First-principles data

Tl₄CdSb₄Se (R3m) by r²SCAN => unit cell volume (hexagonal axes) 1076 Å³, number of formula units Z 3, volume per atom 35.87 Å³
NiCO₃ (nickel carbonate) (R3̄c) by GGA-PBE (remark: not the ground state) => unit cell volume (hexagonal axes) 276.5 Å³, number of formula units Z 6
Ni₇Nb₂ (C2/m) by r²SCAN => unit cell volume (18 atoms) 213.9 Å³
Zn₂CoSi (P2₁) by r²SCAN => unit cell volume 984.0 Å³, number of formula units Z 20
Al₆N₂P₃As (P3m1) by r²SCAN => unit cell volume (12 atoms) 206.0 Å³
Cr₃MgO₆ (R3) by r²SCAN+rVV10 => unit cell volume (hexagonal axes, 30 atoms) 285.6 Å³
Ti₂Sr₂O₅ (Pmmm) by MACE-MPA-0 (machine-learned potential) => unit cell volume 122.8 Å³, number of formula units Z 1
Au (gold) (Fm3̄m) by r²SCAN+rVV10 => unit cell volume 69.42 Å³, number of atoms in the cell 4